Simulation summary

When Sr2GaNbO6 in Fm-3m is calculated with r²SCAN shifted to the HSE06 gap, the refractive index extrapolated to infinite wavelength is 2.05, the high-frequency dielectric constant is 4.19, the n(589 nm) is 2.09, the Abbe value is 32, the direct-transition absorption onset at α = 1 × 10⁴ cm⁻¹ is 5.02 eV and the calculated onset energy in excess of the band gap Eg is 0.16 eV.
We ran MACE-MPA-0 (machine-learned potential) on K3RbAu2Sb2 in Pm and found that its Hill-averaged shear modulus GH is 8.13 GPa, its E_VRH is 21.43 GPa, its VRH Poisson's ratio is 0.317, its longitudinal wave velocity of the polycrystalline aggregate is 2.489 km/s, its isotropic aggregate VS is 1.288 km/s and its θD from elastic constants is 130.5 K.
When silver orthovanadate (11-1) in C2/c (half a layer of Ag termination above O, from the bulk band edges) is calculated with HSE06, the surface ionization potential is 6.2 eV.
We ran r²SCAN+rVV10 and r²SCAN on Ca₂SrBaS₄ in Imma and found that its mean longitudinal optical phonon energy is 38 meV.
We ran HSE06 on pyrochlore Hf₂Pm₂O₇ (remark: 4f levels left out) and found that its calculated minimum direct band gap is 5.37 eV, its calculated band-gap energy (incl. SOC) is 5.28 eV and its calculated spin-orbit-corrected direct band-gap energy is 5.28 eV.
When Y2ScIn3Se6 in C2/m is calculated with r²SCAN+rVV10, the mean Bader charge on yttrium atoms is 1.93 e, the mean Bader charge on scandium atoms is 1.79 e, the mean Bader charge on indium atoms is 0.65 e and the mean Bader charge on selenium atoms is -1.27 e.
We ran r2SCAN on Pd8ZnIn2 in C2/m and found that its ε1 at 633 nm is -7.4 and its optical dielectric constant (imaginary part, 633 nm) is 18.
When CuGeTe₄ in C2/m is calculated with r²SCAN+rVV10, the ρλ product along the least favorable axis is 12.5 ×10⁻¹⁶ Ω m².
When ordered Cs₀.₈Rb₀.₂I in I4/mmm is calculated with r²SCAN+rVV10, the E_above_hull is 38 meV per atom, the energy of cohesion is 2.87 eV per atom, the calculated density is 3.77 g/cm3 and the formation energy E_f calculated with spin–orbit coupling (SOC) is -1.734 eV per atom.
We ran PBEsol+U on VSc₃O₆ in R-3 and found that its frequency of the strongest IR mode is 382 1/cm, its IR intensity of the most intense mode is 1289 km/mol, its total infrared absorption intensity is 10472 km/mol and its frequency of the highest polar LO mode is 718 1/cm.
When Pd₂YSi (211) in Pnma is calculated with PBEsol, the surface formation energy is 1.6 J/m².
When Sn-119 Mossbauer data on SnNiBi₂O₆ in P2₁/c is calculated with r2SCAN, the Sn Mössbauer shift δ (w.r.t. CaSnO₃ or SnO₂) is 0.22 mm/s, the QS(Sn) is -0.15 mm/s, the zz component of the Sn electric-field-gradient tensor in its principal axis system is 1.69 ×10²¹ V/m² and the electric field gradient asymmetry η at the tin nucleus is 0.77.
We ran r2SCAN on Zn₄AgPd₃Sr₂ in P-4m2 and found that its elastic stiffness constant C11 is 107 GPa, its elastic stiffness constant C12 is 42.3 GPa, its elastic stiffness constant C13 is 73.5 GPa, its elastic stiffness constant C33 is 99.6 GPa, its elastic stiffness constant C44 is 25.8 GPa and its elastic stiffness constant C66 is 10.3 GPa.
We ran r²SCAN+U on FeCaF₄ in I4/mcm (remark: has imaginary modes) and found that its lowest phonon frequency ω_min (imaginary shown as negative) is -74 1/cm, its largest phonon frequency in the Brillouin zone is 520 1/cm and its zone-center wavenumber νLO of the highest longitudinal mode is 520 1/cm.
When Zr replacing La (Zr_La) in m-lanthanum niobate is calculated with r²SCAN with HSE06 band edges (remark: further charges may be stable), the ZPL position for hole capture by a center of charge 0 is 4.31 eV, the reorganisation energy λ for hole capture by a centre of charge 0 is 0.96 eV, the mean phonon energy ħω for hole capture at q = 0 is 74 meV, the Huang–Rhys factor S (lower bound, hole capture, q = 0) is 13.1, the classical barrier height Eb for nonradiative h⁺ capture at q = 0 is 2.91 eV and the PL peak position for radiative hole capture by the 0 charge state is 3.35 eV.
When the (10-10) surface of Ba4Ta2O9 in P63/m (ending in 2 Ba (out of Ba2Ta2) over 2 O, O, O, 2 Ta (out of Ba2Ta2) and 2 O) is calculated with r2SCAN, the Δz of surface Ba (positive away from the slab center) is -0.24 angstrom.